Computed values

## Zr2TiTe6 (40-1) surface in C2/m, terminated by Te over Te, Ti, Te and Zr and, on the other side, terminated by Te over Te, Zr, Te and Zr
r²SCAN+rVV10 results
average surface energy: 0.37 J/m²
tensile surface stress averaged over both faces and all in-plane directions: 0.1 N/m

## LaRhIn (0001) surface in P-62m, terminated by La3Rh over Rh2In3 and, on the other side, terminated by Rh2In3 over La3Rh
DFT-r2SCAN results
average surface energy: 1.21 J/m²
tensile surface stress averaged over both faces and all in-plane directions: 1.0 N/m

## BaIrIn4 (100) surface in Pmma, terminated by In over In and BaIrIn and, on the other side, terminated by In over BaIrIn
DFT-r2SCAN results
average surface energy: 0.95 J/m²
tensile surface stress averaged over both faces and all in-plane directions: -0.1 N/m

## MgZn3O4 (100) surface in Pmn2_1, terminated by MgZnO2 over Zn2O2 and, on the other side, terminated by Zn2O2 over MgZnO2
DFT-r2SCAN results
average surface energy: 1.26 J/m²
energy of occupied surface states above the valence band maximum: 0.19 eV
tensile surface stress averaged over both faces and all in-plane directions: -0.6 N/m

## UCoGa5 (001) surface in P4/mmm, terminated by UGa over 2 Ga and, on the other side, terminated by 2 Ga over Co
DFT-r2SCAN results
average surface energy: 1.41 J/m²
tensile surface stress averaged over both faces and all in-plane directions: 1.3 N/m

## Sc6Rh7Al16 (100) surface in Fm-3m, terminated by Sc4Rh3 over 4 Al and, on the other side, terminated by 4 Al over 4 Al and Sc
DFT-r2SCAN results
average surface energy: 1.85 J/m²
tensile surface stress averaged over both faces and all in-plane directions: 1.5 N/m

## Ga2GeO4 (010) surface in Ama2, terminated by Ge over 2 O and, on the other side, terminated by 2 Ga over 3 O
DFT-r2SCAN results
average surface energy: 0.80 J/m²
energy of occupied surface states above the valence band maximum: 0.12 eV
unoccupied surface-state position below the conduction band edge: 0.76 eV
tensile surface stress averaged over both faces and all in-plane directions: -0.1 N/m

## MgAg3Zn4 (011) surface in Immm, terminated by Zn over Ag
DFT-r2SCAN results
average surface energy: 1.10 J/m²
tensile surface stress averaged over both faces and all in-plane directions: 0.8 N/m